- orthorhombic Ti2CuAl (No. 47): GGA-PBEsol Voigt-Reuss-Hill Poisson ratio ν_VRH 0.303, polycrystalline longitudinal elastic wave velocity vl 6.272 km s⁻¹, polycrystalline shear wave velocity 3.333 km s⁻¹, Debye temperature from elastic constants 452.6 K
- MoFeCoSi (F-43m): BEEF-vdW lowest optical phonon frequency at Γ (imaginary shown as negative) 220.7 cm⁻¹